With hybrid DFT (HSE06), we obtain for Gd6TeO12 (R-3) a lowest ω_opt(Γ) (< 0 if imaginary) of 87.41 cm⁻¹.

With PET-OMAD-S (machine-learned potential), we obtain for L12 TaRh3 (Pm-3m) (-2.4% uniaxial strain along [110]) a lowest ω_opt(Γ) (< 0 if imaginary) of 132.8 cm⁻¹.

Calculations on Sn5Si2C (P3m1) with DFT (r2SCAN) yield a lowest ω_opt(Γ) (< 0 if imaginary) of 34.48 cm⁻¹.

With DFT (r2SCAN), we obtain for Mo3WN2 (Pmm2) (+2% uniaxial strain along [001], other dimensions held) a lowest ω_opt(Γ) (< 0 if imaginary) of 122.5 cm⁻¹.

With DFT (PBEsol), we obtain for NiCu2 (P-3m1) a lowest ω_opt(Γ) (< 0 if imaginary) of 109.9 cm⁻¹.

Calculations on Hf2ZrSSe5 (Cm) (+2% biaxial strain in the (001) plane, other dimensions held) with HSE06+D3 yield a lowest ω_opt(Γ) (< 0 if imaginary) of 55.37 cm⁻¹.

Calculations on AuBiIn (F-43m) with DFT (PBEsol) yield a lowest ω_opt(Γ) (< 0 if imaginary) of 86.13 cm⁻¹.

Calculations on CoNi5 (Amm2) with EAM (force field) yield a lowest ω_opt(Γ) (< 0 if imaginary) of 121.0 cm⁻¹.

With hybrid DFT (HSE06), we obtain for TiAu4Al3 (P4/mmm) a lowest ω_opt(Γ) (< 0 if imaginary) of 25.92 cm⁻¹.

With MACE-MPA-0 (machine-learned potential), we obtain for Ce2CuO4 (Cmce) a lowest ω_opt(Γ) (< 0 if imaginary) of -123.1 cm⁻¹.

Calculations on LaNi3Cu2 (P6/mmm) (+1.2% biaxial strain in the (0001) plane) with DFT (r2SCAN) yield a lowest ω_opt(Γ) (< 0 if imaginary) of 52.54 cm⁻¹.

With r2SCAN+D3(BJ), we obtain for ZnIn2GeO6 (P-3m1) a lowest ω_opt(Γ) (< 0 if imaginary) of -35.21 cm⁻¹.

With DFT (r2SCAN), we obtain for rocksaline MgMoN2 (+1.5% biaxial strain in the (10-10) plane) a lowest ω_opt(Γ) (< 0 if imaginary) of 114.4 cm⁻¹, a mean electronic dielectric constant ε_∞ of 11.21 and a zero-frequency electronic refractive index (directional average) of 3.349.

Calculations on orthorhombic palladium monosilicide (-3.6% uniaxial strain along [001], other dimensions held) with DFT (r2SCAN) yield a lowest ω_opt(Γ) (< 0 if imaginary) of 93.48 cm⁻¹.

With DFT (PBEsol), we obtain for TiTaGaC (P-3m1) (+1.5% biaxial strain in the (0001) plane) a lowest ω_opt(Γ) (< 0 if imaginary) of 77.76 cm⁻¹.

Calculations on AlB3P2Sb2 (Cmm2) with PET-MAD-S 1.6 (machine-learned potential) yield a lowest ω_opt(Γ) (< 0 if imaginary) of 97.80 cm⁻¹.